Simulation summary

C10H15ClCuN2O2S (space group P-1) by r²SCAN+rVV10 -> electrons per atom (filled shells, N 2p) 3.7, band centre from the valence band top (filled shells, N 2p) -5.07 eV, electrons per atom (filled shells, H 1s) 0.6, band centre from the valence band top (filled shells, H 1s) -6.10 eV, electrons per atom (filled shells, Cu 3d) 9.4, band centre from the valence band top (filled shells, Cu 3d) -2.40 eV
tetragonal Ge8Ir8K3NaZn4 (space group P4mm, #99) by r²SCAN+rVV10 -> energy of formation -0.18 eV per atom
tetragonal Zr-Ti-Zn compound ZrTi4Zn (space group P4/mmm, #123) by r²SCAN -> width of hyperbolic range 0.00 eV, mean interband ε2 from 800 to 2500 nm 42
orthorhombic Nb-Mo-Ir compound Nb3Mo2Ir (space group Cmmm, #65) by r²SCAN -> interband ε2 (3 eV) 19, interband ε2 (5 eV) 18
triclinic Cl2NbSe2 (space group P-1, #2), nanosheet, layer number N = 1 by r²SCAN+D3(BJ)-ATM -> surface ionization energy 5.52 eV
Cs2NaBi (space group P63/mmc) by r²SCAN+rVV10 -> isochoric specific heat at 298 K 0.198 J/(g K)
Ti3W(PO4)6 (space group R3), Cl on O's site, site 9b at 0.18 0.72 0.83 by r²SCAN with HSE06 band edges (remark: further charges may be stable) -> unpaired electrons (charge +1) 0.00, unpaired electrons (charge 0) 1
Mg2Au9 (space group C2/m) by r²SCAN -> volume 17.4 Å³ per atom
B2 HfPd by r²SCAN -> permittivity at 633 nm (ε1) -8.9, permittivity at 633 nm (ε2) 8.8
tetragonal magnesium tin phosphide MgSnP2 (space group I-42d, #122) by AMSET without the carriers' screening of phonons (r²SCAN's bands fitted to HSE06's, with spin-orbit coupling) -> share of polar phonons in the pure crystal's scattering of holes at 600 K 89 %, ratio of the best axis's peak power factor with holes at 600 K by AMSET to the worst axis's at that doping 1.0, peak power factor with holes at 600 K by AMSET along the best axis 27.5 μW/(cm K²), conductivity with 10¹⁹ holes per cm³ at 600 K by AMSET 31 S/cm, mobility with 10¹⁹ holes per cm³ at 600 K by AMSET 20 cm²/(V s)
monoclinic C9H21Bi (space group Pc, #7) by r²SCAN+rVV10 shifted to the HSE06 gap -> refractive index at long wavelengths 1.75, electronic permittivity 3.06, refractive index at 589 nm 1.79, birefringence at long wavelengths 0.025, birefringence at 589 nm 0.029, Abbe number 26
monoclinic Mn-Ag-Au compound MnAg2Au8 (space group C2/m, #12) by r²SCAN -> elastic constant (C46) 1.4 GPa
tetragonal Bi2OS2 (space group P4/nmm, #129), S self-interstitial (S_i), at the chemical potential limit most favorable to the defect by r²SCAN+rVV10 with HSE06 band edges -> formation energy with Fermi level at valence band top (charge 0) 1.79 eV, formation energy with Fermi level at valence band top (charge -2) 4.53 eV
monoclinic Au2GeTe2 (space group P2_1/c, #14) by r²SCAN+rVV10 -> mean Bader basin volume (Au) 26.1 Å³, mean Bader basin volume (Ge) 20.6 Å³, mean Bader basin volume (Te) 35.3 Å³
monoclinic PSrTe3 (space group P2_1/c, #14) by r²SCAN+rVV10 -> bulk modulus 30 GPa
rhombohedral Rh-Cu compound Rh3Cu(11-20) slab (space group R-3m, #166), film thickness 6.7 Å by r²SCAN -> mean distance to the nearest neighbour 2.548 Å, distance between the film's outermost nuclei 5.137 Å, shortest distance between two atoms 2.509 Å